Computed values

| Formula | Method | Valence-band edge of the film above that of the substrate [eV] | Conduction-band edge of the film above that of the substrate [eV] |
|---|---|---|---|
| Ga$_2$O$_3$ (0001) [R-3c] on top of BaF$_2$ (111) [Fm-3m] | r2SCAN+rVV10 with HSE06 band edges | 1.94 | -2.26 |